| compound | symmetry | method | remark | result |
|---|---|---|---|---|
| ZnLaSn | I4/mmm | SevenNet-0 (machine-learned potential) | - | lowest optical-branch frequency at the BZ center (negative for an imaginary mode) 49.27 1/cm |
| WSi2N4 | P63/mmc | r²SCANh | - | total magnetic moment per atom 0.00 Bohr magnetons per atom |
| NiSi/InGaAs2(001) | - | r²SCAN | - | interfacial energy per unit area (γ_int) 1.23 J/m² |
| tetragonal CdSiAs2(110) on tetragonal AgGaS2(110), lattice match 2 | - | r²SCAN+rVV10 | - | work of separation W_sep 0.65 J/m²; smallest atom-to-atom distance between the two slabs 2.22 Å; interfacial dipole -0.21 eV |
| RbTlCoBr4 | P2_1/m, #11 | r²SCAN+U+rVV10 | - | average QTAIM atomic volume of Rb 27.9 Å3; average QTAIM atomic volume of Tl 33.1 Å3; average QTAIM atomic volume of Co 13.6 Å3; average QTAIM atomic volume of Br 38.8 Å3 |
| C4H12O3P2 | C2/c, #15 | r²SCAN+rVV10 | - | stiffness matrix element C46 -1.1 GPa |
| SrNi2Ga9 | P6/mmm, #191 | r²SCAN | - | ħω_p 4.39 eV; rms electron group velocity at EF 6.16 ×10⁵ m/s; interconnect figure of merit ρλ 16.8 ×10⁻¹⁶ Ω m²; smallest principal plasma frequency 4.27 eV; largest intraband plasma frequency 4.61 eV; electrical resistivity times electron mean free path (ρ·λ) for transport along the best axis 15.5 ×10⁻¹⁶ Ω m² |
| PbZrO3 | P4mm, #99 | optB86b-vdW | - | mh* (harmonic average over directions) 0.591 m0 |
| La2RhZnC | P4/mmm, #123 | PET-MAD-S 1.6 (machine-learned potential) | - | bulk modulus B0 90 GPa |
| La5Co2Ag | I4/mcm, #140 | r²SCAN | - | closest La–Co contact distance 2.97 Å; closest La–Ag contact distance 3.42 Å |
| Pd4PtIn5 | P4/mmm, #123 | r²SCAN | - | closest Pd–In contact distance 2.83 Å; closest Pt–In contact distance 2.84 Å |
| ZnNi9Si2AsO16 | R-3m, #166 | r²SCAN+U | the magnetic order is undecided | max. atomic moment 1.62 μ_B; volume magnetization μ0M 0.00 T; modulus of the electron spin polarization P(EF) 0.00 %; lowest energy among non-FM spin configurations, referenced to FM -20 meV per magnetic atom |